Q: What does r²SCAN+SOC give for positive charge carriers (holes) in Ca$_{2}$Pt$_{3}$O$_{8}$ (R-3m) (remark: The undoped crystal's own electrons and holes change the coefficient by 10 μV/K or more up to 10¹⁸ per cm³ at 900 K, and the second set's often at heavier doping and lower temperature too. Those values hang on the gap, and on giving electrons and holes the same relaxation time. r2SCAN usually makes a gap too narrow. HSE06 gives these bands a gap of 2.98 eV)?
A: The peak τ-scaled power factor σS²/τ at room temperature is 6.4 ×10¹⁰ W/(m K² s), the peak τ-scaled power factor σS²/τ at 600 K is 11 ×10¹⁰ W/(m K² s) and the peak τ-scaled power factor σS²/τ at 900 K is 12 ×10¹⁰ W/(m K² s).

Task: estimate the r²SCAN+SOC result for holes in orthorhombic ZnSb (Pbca) (remark: The undoped crystal's own electrons and holes change the coefficient by 10 μV/K or more up to 10¹⁹ per cm³ at 600 K and up to 10¹⁹ at 900 K, and the second set's often at heavier doping and lower temperature too. Those values, of which some even have their sign reversed, hang on the gap, and on giving electrons and holes the same relaxation time. r2SCAN usually makes a gap too narrow. HSE06 gives these bands a gap of 0.57 eV).
Answer: peak τ-scaled power factor σS²/τ at room temperature 4.3 ×10¹⁰ W/(m K² s), peak τ-scaled power factor σS²/τ at 600 K 11 ×10¹⁰ W/(m K² s) and peak τ-scaled power factor σS²/τ at 900 K 21 ×10¹⁰ W/(m K² s)

Task: estimate the r²SCAN+SOC result for mobile electrons in Cs$_{2}$Se$_{3}$ (Cmc2$_{1}$) (remark: The undoped crystal's own electrons and holes change the coefficient by 10 μV/K or more up to 10¹⁸ per cm³ at 900 K, and the second set's often at heavier doping and lower temperature too. Those values hang on the gap, and on giving electrons and holes the same relaxation time. r2SCAN usually makes a gap too narrow. HSE06 gives these bands a gap of 1.63 eV).
Answer: peak τ-scaled power factor σS²/τ at room temperature 5.4 ×10¹⁰ W/(m K² s), peak τ-scaled power factor σS²/τ at 600 K 14 ×10¹⁰ W/(m K² s) and peak τ-scaled power factor σS²/τ at 900 K 23 ×10¹⁰ W/(m K² s)

Task: estimate the r²SCAN+SOC result for positive charge carriers (holes) in ThFe$_{4}$P$_{12}$ (Im-3) (remark: The undoped crystal's own electrons and holes change the coefficient by 10 μV/K or more up to 10¹⁸ per cm³ at 900 K, and the second set's often at heavier doping and lower temperature too. Those values hang on the gap, and on giving electrons and holes the same relaxation time. r2SCAN usually makes a gap too narrow. HSE06 gives these bands a gap of 1.05 eV).
Answer: peak τ-scaled power factor σS²/τ at room temperature 3.2 ×10¹⁰ W/(m K² s), peak τ-scaled power factor σS²/τ at 600 K 10 ×10¹⁰ W/(m K² s) and peak τ-scaled power factor σS²/τ at 900 K 18 ×10¹⁰ W/(m K² s)

Q: What does r²SCAN+SOC give for mobile electrons in orthorhombic Ca$_{2}$Ge (remark: The undoped crystal's own electrons and holes change the coefficient by 10 μV/K or more up to 10¹⁸ per cm³ at 600 K and up to 10¹⁹ at 900 K, and the second set's often at heavier doping and lower temperature too. Those values hang on the gap, and on giving electrons and holes the same relaxation time. r2SCAN usually makes a gap too narrow. HSE06 gives these bands a gap of 0.74 eV)?
A: The peak τ-scaled power factor σS²/τ at room temperature is 8.3 ×10¹⁰ W/(m K² s), the peak τ-scaled power factor σS²/τ at 600 K is 26 ×10¹⁰ W/(m K² s) and the peak τ-scaled power factor σS²/τ at 900 K is 46 ×10¹⁰ W/(m K² s).

Q: What does r²SCAN+SOC give for electrons in In4Te3 (Pnnm) (remark: The undoped crystal's own electrons and holes change the coefficient by 10 μV/K or more up to 10¹⁸ per cm³ at 600 K and up to 10¹⁹ at 900 K, and the second set's often at heavier doping and lower temperature too. Those values hang on the gap, and on giving electrons and holes the same relaxation time. r2SCAN usually makes a gap too narrow. HSE06 gives these bands a gap of 0.44 eV)?
A: The (PF/τ)_max (300 K, abs(S) ≥ 100 μV/K) is 8.8 ×10¹⁰ W/(m K² s).

Q: What does HSE06+SOC give for positive charge carriers (holes) in Tl$_{2}$PbZrS$_{4}$ (C2/c)?
A: The peak τ-scaled power factor σS²/τ at room temperature is 3.9 ×10¹⁰ W/(m K² s), the peak τ-scaled power factor σS²/τ at 600 K is 11 ×10¹⁰ W/(m K² s) and the peak τ-scaled power factor σS²/τ at 900 K is 22 ×10¹⁰ W/(m K² s).

Q: What does HSE06+SOC give for positive charge carriers (holes) in LiTlHPO$_{3}$ (C2)?
A: The peak τ-scaled power factor σS²/τ at room temperature is 22 ×10¹⁰ W/(m K² s), the peak τ-scaled power factor σS²/τ at 600 K is 36 ×10¹⁰ W/(m K² s) and the peak τ-scaled power factor σS²/τ at 900 K is 42 ×10¹⁰ W/(m K² s).

Q: What does r²SCAN+SOC give for mobile electrons in HgIn$_{4}$P$_{4}$S (R3m)?
A: The peak τ-scaled power factor σS²/τ at room temperature is 1.1 ×10¹⁰ W/(m K² s), the peak τ-scaled power factor σS²/τ at 600 K is 2.9 ×10¹⁰ W/(m K² s) and the peak τ-scaled power factor σS²/τ at 900 K is 5.2 ×10¹⁰ W/(m K² s).

Task: estimate the HSE06+SOC result for mobile electrons in CuIn$_{2}$AsS$_{2}$ (I-4m2).
Answer: peak τ-scaled power factor σS²/τ at room temperature 1.2 ×10¹⁰ W/(m K² s), peak τ-scaled power factor σS²/τ at 600 K 3.1 ×10¹⁰ W/(m K² s) and peak τ-scaled power factor σS²/τ at 900 K 5.7 ×10¹⁰ W/(m K² s)

Task: estimate the HSE06+SOC result for mobile electrons in Lu$_{2}$Hf$_{2}$O$_{7}$ (C2/m).
Answer: peak τ-scaled power factor σS²/τ at room temperature 2.8 ×10¹⁰ W/(m K² s), peak τ-scaled power factor σS²/τ at 600 K 7.9 ×10¹⁰ W/(m K² s) and peak τ-scaled power factor σS²/τ at 900 K 14 ×10¹⁰ W/(m K² s)

Task: estimate the r²SCAN+SOC result for positive charge carriers (holes) in Ag$_{2}$ZnSnTe$_{3}$S (Cm) (remark: The undoped crystal's own electrons and holes change the coefficient by 10 μV/K or more up to 10¹⁹ per cm³ at 300 K, up to 10²⁰ at 600 K and up to 10²⁰ at 900 K, and the second set's often at heavier doping and lower temperature too. Those values, of which some even have their sign reversed, hang on the gap, and on giving electrons and holes the same relaxation time. r2SCAN usually makes a gap too narrow. HSE06 gives these bands a gap of 0.39 eV).
Answer: peak τ-scaled power factor σS²/τ at room temperature 13 ×10¹⁰ W/(m K² s), peak τ-scaled power factor σS²/τ at 600 K 33 ×10¹⁰ W/(m K² s) and peak τ-scaled power factor σS²/τ at 900 K 47 ×10¹⁰ W/(m K² s)

Q: What does HSE06+SOC give for positive charge carriers (holes) in BaSr$_{3}$O$_{4}$ (Cmmm)?
A: The peak τ-scaled power factor σS²/τ at room temperature is 27 ×10¹⁰ W/(m K² s), the peak τ-scaled power factor σS²/τ at 600 K is 66 ×10¹⁰ W/(m K² s) and the peak τ-scaled power factor σS²/τ at 900 K is 87 ×10¹⁰ W/(m K² s).

Q: What does HSE06+SOC give for positive charge carriers (holes) in AcBr$_{3}$ (P6$_{3}$/m)?
A: The peak τ-scaled power factor σS²/τ at room temperature is 10 ×10¹⁰ W/(m K² s), the peak τ-scaled power factor σS²/τ at 600 K is 20 ×10¹⁰ W/(m K² s) and the peak τ-scaled power factor σS²/τ at 900 K is 25 ×10¹⁰ W/(m K² s).

Task: estimate the HSE06+SOC result for mobile electrons in Sr$_{3}$CaTi$_{4}$O$_{12}$ (C2).
Answer: (PF/τ)_max (300 K, abs(S) ≥ 100 μV/K) 26 ×10¹⁰ W/(m K² s)

Q: What does HSE06+SOC give for mobile electrons in C$_{4}$H$_{5}$ON$_{2}$I (P-1)?
A: The peak τ-scaled power factor σS²/τ at room temperature is 14 ×10¹⁰ W/(m K² s), the peak τ-scaled power factor σS²/τ at 600 K is 25 ×10¹⁰ W/(m K² s) and the peak τ-scaled power factor σS²/τ at 900 K is 31 ×10¹⁰ W/(m K² s).

Task: estimate the r²SCAN+SOC result for mobile electrons in AgMg$_{2}$InTe$_{4}$ (I-42m).
Answer: (PF/τ)_max (300 K, abs(S) ≥ 100 μV/K) 1.7 ×10¹⁰ W/(m K² s) and (PF/τ)_max (600 K, abs(S) ≥ 100 μV/K) 14 ×10¹⁰ W/(m K² s)

Q: What does HSE06+SOC give for holes in pre-perovskite PbTiO3 (I4/m)?
A: The (PF/τ)_max (300 K, abs(S) ≥ 100 μV/K) is 5.3 ×10¹⁰ W/(m K² s).

Task: estimate the HSE06+SOC result for mobile electrons in Ca$_{2}$MgBi$_{2}$ (Cmc2$_{1}$).
Answer: (PF/τ)_max (900 K, abs(S) ≥ 100 μV/K) 19 ×10¹⁰ W/(m K² s)

Task: estimate the HSE06+SOC result for mobile electrons in SeS$_{2}$ (C2).
Answer: peak τ-scaled power factor σS²/τ at room temperature 15 ×10¹⁰ W/(m K² s), peak τ-scaled power factor σS²/τ at 600 K 45 ×10¹⁰ W/(m K² s) and peak τ-scaled power factor σS²/τ at 900 K 71 ×10¹⁰ W/(m K² s)

Task: estimate the HSE06+SOC result for mobile electrons in SrGe$_{6}$N$_{8}$ (Imm2).
Answer: peak τ-scaled power factor σS²/τ at room temperature 7.9 ×10¹⁰ W/(m K² s), peak τ-scaled power factor σS²/τ at 600 K 22 ×10¹⁰ W/(m K² s) and peak τ-scaled power factor σS²/τ at 900 K 33 ×10¹⁰ W/(m K² s)

Q: What does HSE06+SOC give for holes in BaAg2GeTe3S (P1)?
A: The peak τ-scaled power factor σS²/τ at room temperature is 3.1 ×10¹⁰ W/(m K² s), the peak τ-scaled power factor σS²/τ at 600 K is 8.3 ×10¹⁰ W/(m K² s) and the peak τ-scaled power factor σS²/τ at 900 K is 15 ×10¹⁰ W/(m K² s).

Q: What does HSE06+SOC give for holes in Ba2Ca2As2O (I4/mmm)?
A: The peak τ-scaled power factor σS²/τ at room temperature is 3.3 ×10¹⁰ W/(m K² s) and the peak τ-scaled power factor σS²/τ at 900 K is 22 ×10¹⁰ W/(m K² s).

Q: What does r²SCAN+SOC give for electrons in Tm2Si2O7 (C2/m)?
A: The peak τ-scaled power factor σS²/τ at room temperature is 2.9 ×10¹⁰ W/(m K² s), the peak τ-scaled power factor σS²/τ at 600 K is 8.0 ×10¹⁰ W/(m K² s) and the peak τ-scaled power factor σS²/τ at 900 K is 14 ×10¹⁰ W/(m K² s).

Q: What does HSE06+SOC give for electrons in ThRhSb (F-43m)?
A: The peak τ-scaled power factor σS²/τ at room temperature is 19 ×10¹⁰ W/(m K² s), the peak τ-scaled power factor σS²/τ at 600 K is 54 ×10¹⁰ W/(m K² s) and the peak τ-scaled power factor σS²/τ at 900 K is 93 ×10¹⁰ W/(m K² s).

Q: What does r²SCAN+SOC give for positive charge carriers (holes) in Ba$_{3}$SnO (Imma) (remark: The undoped crystal's own electrons and holes change the coefficient by 10 μV/K or more up to 10¹⁹ per cm³ at 300 K, up to 10²⁰ at 600 K and up to 10²⁰ at 900 K, and the second set's often at heavier doping and lower temperature too. Those values hang on the gap, and on giving electrons and holes the same relaxation time. r2SCAN can close a real gap)?
A: The (PF/τ)_max (300 K, abs(S) ≥ 100 μV/K) is 4.4 ×10¹⁰ W/(m K² s) and the (PF/τ)_max (600 K, abs(S) ≥ 100 μV/K) is 9.4 ×10¹⁰ W/(m K² s).

Q: What does r²SCAN+SOC give for holes in Hg4TeS3 (Pmn21) (remark: The undoped crystal's own electrons and holes change the coefficient by 10 μV/K or more up to 10¹⁹ per cm³ at 300 K, up to 10²⁰ at 600 K and up to 10²⁰ at 900 K, and the second set's often at heavier doping and lower temperature too. Those values, of which some even have their sign reversed, hang on the gap, and on giving electrons and holes the same relaxation time. r2SCAN usually makes a gap too narrow)?
A: The (PF/τ)_max (300 K, abs(S) ≥ 100 μV/K) is 5.7 ×10¹⁰ W/(m K² s).

Task: estimate the r²SCAN+SOC result for conduction electrons in triclinic C4H5AgN4S2 (P-1, triclinic).
Answer: peak τ-scaled power factor σS²/τ at room temperature 8.3 ×10¹⁰ W/(m K² s), peak τ-scaled power factor σS²/τ at 600 K 9.7 ×10¹⁰ W/(m K² s) and peak τ-scaled power factor σS²/τ at 900 K 9.1 ×10¹⁰ W/(m K² s)

Task: estimate the r²SCAN+SOC result for holes in Hf2TiPt4Sb4 (I-42m) (remark: The undoped crystal's own electrons and holes change the coefficient by 10 μV/K or more up to 10¹⁸ per cm³ at 900 K, and the second set's often at heavier doping and lower temperature too. Those values hang on the gap, and on giving electrons and holes the same relaxation time. HSE06 gives these bands a gap of 1.19 eV).
Answer: peak τ-scaled power factor σS²/τ at room temperature 14 ×10¹⁰ W/(m K² s), peak τ-scaled power factor σS²/τ at 600 K 33 ×10¹⁰ W/(m K² s) and peak τ-scaled power factor σS²/τ at 900 K 47 ×10¹⁰ W/(m K² s)

Task: estimate the HSE06+SOC result for holes in elpasolite Rb2NaYF6 (Fm-3m) (remark: The holes are so heavy that they may hop rather than move in bands, which the calculation assumes).
Answer: peak τ-scaled power factor σS²/τ at room temperature 27 ×10¹⁰ W/(m K² s), peak τ-scaled power factor σS²/τ at 600 K 29 ×10¹⁰ W/(m K² s) and peak τ-scaled power factor σS²/τ at 900 K 26 ×10¹⁰ W/(m K² s)

Q: What does HSE06+SOC give for mobile electrons in RbH$_{2}$PO$_{4}$·H$_{2}$O (P2$_{1}$/c)?
A: The peak τ-scaled power factor σS²/τ at 600 K is 8.2 ×10¹⁰ W/(m K² s) and the peak τ-scaled power factor σS²/τ at 900 K is 15 ×10¹⁰ W/(m K² s).

Q: What does HSE06+SOC give for positive charge carriers (holes) in PtSe (P4$_{2}$/mmc)?
A: The peak τ-scaled power factor σS²/τ at room temperature is 21 ×10¹⁰ W/(m K² s), the peak τ-scaled power factor σS²/τ at 600 K is 63 ×10¹⁰ W/(m K² s) and the peak τ-scaled power factor σS²/τ at 900 K is 100 ×10¹⁰ W/(m K² s).